## CsAuCdTe2 in Cmme
PBEsol results
volume of the conventional unit cell (Z = 4): 705.8 Å³

## TiNb3Cu6Al2 in P-3m1
PBEsol results
volume of the conventional unit cell (12 atoms): 167.6 Å³
volume per atom: 13.97 Å³

## CaPb₄S₅ in I4/m, #87
PBEsol results
volume of the conventional unit cell: 503.0 Å³
number of formula units Z: 2

## AlScIn2N4 in P2/m
r²SCAN results
volume of the conventional unit cell: 90.47 Å³
number of atoms in the cell: 8
volume per atom: 11.31 Å³

## TlSe-type thallium indium selenide
optB86b-vdW results
volume of the conventional unit cell: 448.3 Å³
number of atoms in the cell: 16

## paraelectric LN in R3̄c, #167
LDA results
volume of the conventional unit cell (hexagonal axes, 30 atoms): 309.0 Å³
volume per atom: 10.30 Å³

## Sc4Mo2Ga3C3 in C2/c
r²SCAN results
volume of the conventional unit cell: 730.6 Å³
number of atoms in the cell: 48

## TlBi₂NbO₆ in R3, #146
r²SCAN results
volume of the conventional unit cell (hexagonal axes, 30 atoms): 521.7 Å³

## Ba₂SrAl₂MoO₉ in P3̄m1, #164
rMS-RPBEl results
volume of the conventional unit cell (15 atoms): 185.1 Å³
volume per atom: 12.34 Å³

## CsCl-type KH in Pm-3m
HSE06 results
volume of the conventional unit cell: 39.00 Å³
number of formula units Z: 1

## Li₅CuN₂ in Pmmm, #47
r²SCAN results
volume of the conventional unit cell (Z = 1): 85.20 Å³
volume per atom: 10.65 Å³

## Ag₂CoAu₉ in C2/m, #12
EAM (force field) results
volume of the conventional unit cell: 393.1 Å³
number of formula units Z: 2

## YThAu₂AlSn in P4̄m2, #115
r²SCAN results
volume of the conventional unit cell: 153.3 Å³
number of formula units Z: 1

## AuBrF in I4̄2d, #122
rev-vdW-DF2 results
volume of the conventional unit cell: 538.6 Å³
number of formula units Z: 8

## orthorhombic PtSi in Pnma
PET-OMAD-S (machine-learned potential) results
volume of the conventional unit cell (Z = 4): 118.9 Å³
volume per atom: 14.87 Å³

## SbI₃ (antimony(III) iodide) in P6₃, #173
AM05 results
volume of the conventional unit cell: 369.1 Å³
number of atoms in the cell: 8
volume per atom: 46.13 Å³

## SnZnO2 in P4mm
rVV10 results
volume of the conventional unit cell (Z = 1): 69.54 Å³
volume per atom: 17.39 Å³

## Sr₂U₂O₇ in Pm, #6
r2SCAN+U results
volume of the conventional unit cell (Z = 1): 174.5 Å³

## HfZrTi₆O₁₆ in P1, #1
MACE-MPA-0+D3(BJ) (machine-learned potential) results
remark: doubtful: the cells may differ in a second way, such as a distortion that only some of them made, so their differences needn't come from the stated change
volume of the conventional unit cell: 295.2 Å³
number of atoms in the cell: 24

## Ge₂ClF₃ in P2₁2₁2₁, #19
r2SCAN+rVV10 results
volume of the conventional unit cell (24 atoms): 442.3 Å³
volume per atom: 18.43 Å³

## KGdSn₂O₆ in P4/mmm, #123
MACE-MPA-0 (machine-learned potential) results
volume of the conventional unit cell (Z = 1): 135.3 Å³
volume per atom: 13.53 Å³

## SnGeSi₂O₈ in Imm2, #44
r²SCAN results
volume of the conventional unit cell: 222.5 Å³
number of formula units Z: 2

## Ta₃CoB₄ in Pnma, #62
r²SCAN results
volume of the conventional unit cell: 332.8 Å³
number of atoms in the cell: 32
volume per atom: 10.40 Å³

## K₂NaPuF₈ in I4/mmm, #139
r2SCAN+U results
volume of the conventional unit cell: 372.0 Å³
number of formula units Z: 2

## BaO in P4/nmm
LDA results
volume of the conventional unit cell: 76.70 Å³
number of formula units Z: 2
volume per atom: 19.17 Å³

## WMoSSe3 in P3m1
PBE+D3(BJ) results
volume of the conventional unit cell (6 atoms): 114.9 Å³

## HfZrNbN2 in R3m
HSEsol results
volume of the conventional unit cell (hexagonal axes): 197.0 Å³
number of atoms in the cell: 15
volume per atom: 13.14 Å³

## Hf₄TiN₄ in I4/m, #87
r2SCAN+rVV10 results
volume of the conventional unit cell (Z = 2): 222.1 Å³
volume per atom: 12.34 Å³

## cubic perovskite strontium titanium oxide
mBEEF results
volume of the conventional unit cell: 60.10 Å³
number of formula units Z: 1

## CaAu5 in F-43m
r²SCAN results
volume of the conventional unit cell (Z = 4): 473.3 Å³
volume per atom: 19.72 Å³

## Li2AgIrCl6 in P-3m1
HSE06 results
volume of the conventional unit cell: 298.8 Å³
number of formula units Z: 1

## Mg₅PdIn in P4/mmm, #123
MACE-MPA-0 (machine-learned potential) results
volume of the conventional unit cell (Z = 1): 152.2 Å³
volume per atom: 21.75 Å³